compound, symmetry, system, theory, remark, result
intermetallic Mg3Lu4Co2, "P2/m, No. 10", -, DFT (PBEsol), -, N(E) within ~0.4 eV of EF 0.857 states/eV per atom
C14H11NO2, P-1, -, r2SCAN+SOC, -, valence-band spin splitting Δv 0.00 meV; α (VB spin splitting) 0.00 eV Å; magnitude of the conduction-band spin splitting 0.00 meV; SOC-induced spin-splitting parameter α (conduction band) 0.00 eV Å
W2Si3As3S4, "P312, No. 149", -, r2SCAN+D4, -, calculated bandgap energy 1.2 eV
yttrium scandium aluminum nitride (Y3Sc2Al2N7), "I4/mmm, No. 139", -, hybrid DFT (HSE06), -, calculated bandgap energy 1.1 eV
Ca3Co4Si4, I-43m, -, DFT (r2SCAN), -, magnitude of the Co quadrupole coupling constant 10.6 MHz; highest nuclear quadrupole resonance frequency of cobalt 2.28 MHz; principal component of the electric field gradient at the silicon site -4.40 ×10²¹ V/m²; quadrupole asymmetry parameter for silicon 0.00
vanadium gallium silicide (V5GaSi2), "I4/mcm, No. 140", -, DFT (r2SCAN), -, "plasma energy 1.85 eV; vF,rms 1.55 ×10⁵ m/s; ρ·λ 24.2 ×10⁻¹⁶ Ω m²; minimum plasma frequency 1.71 eV; max. plasma freq. 1.92 eV; product of bulk resistivity and mean free path (ρ0λ) along the optimal axis 23.6 ×10⁻¹⁶ Ω m²"
HgAl2SiAs4, "I-4, No. 82", (110)-oriented surface, r2SCAN+rVV10, may be polar, surface energy γ 0.8 J m-2
cubic rubidium fluoride (100) with a rhombohedral MgB9N (0001) overlayer, -, -, r2SCAN+rVV10, -, interfacial work of separation 0.553 J m-2; shortest nearest-neighbor distance across the interface 1.92 Å; interface dipole Δ 3.10 eV
InBSb2, "P-4m2, No. 115", -, hybrid DFT (HSE06), -, softest optical mode frequency at q = 0 (negative if unstable) 28.62 cm-1
TbCl2F, C2/c, holes, hybrid DFT (HSE06), -, "S (600 K, doping 1e+18 cm⁻³) 768 μV K⁻¹; S (600 K, doping 1e+19 cm⁻³) 569 μV K⁻¹; S (600 K, doping 1e+20 cm⁻³) 372 μV K⁻¹; S (600 K, doping 1e+21 cm⁻³) 182 μV K⁻¹"
intermetallic La3Cu4Ga4, "Immm, No. 71", -, DFT (r2SCAN), -, absorptive part of the interband relative permittivity at 0.5 eV 81; absorptive part of the interband relative permittivity at 0.75 eV 55; absorptive part of the interband relative permittivity at 1 eV 39; absorptive part of the interband relative permittivity at 1.25 eV 25; absorptive part of the interband relative permittivity at 1.5 eV 18; absorptive part of the interband relative permittivity at 2 eV 11
titanium cobalt germanide (TiCoGe), "P-6m2, No. 187", -, r2SCAN+rVV10, -, calculated bandgap energy 0.0 eV
C6H14N4S2, "P-1, No. 2", -, r2SCAN+rVV10, -, avg. Bader charge (C) 0.34 e; avg. Bader charge (H) 0.20 e; avg. Bader charge (N) -1.28 e; avg. Bader charge (S) 0.14 e
strontium calcium oxide (SrCaO2), "R-3m, No. 166", +2% isotropic strain within the (0001) plane, r2SCANh, -, calculated direct band gap 4.949 eV
intermetallic CoSn2, "I4/mcm, No. 140", -, hybrid DFT (HSE06), doubtful: it includes the strain energy of another functional's geometry, formation energy per atom 0.1 eV per atom
intermetallic Ca2Pd4Ga3Al, "P-4m2, No. 115", -, DFT (r2SCAN), -, Pd 4d orbital occupancy per atom 9.3; occupied Pd 4d band center relative to the Fermi level -3.63 eV; Ga 4s orbital occupancy per atom 1.3; occupied Ga 4s band center relative to the Fermi level -6.61 eV; Ga 4p orbital occupancy per atom 2.3; occupied Ga 4p band center relative to the Fermi level -2.92 eV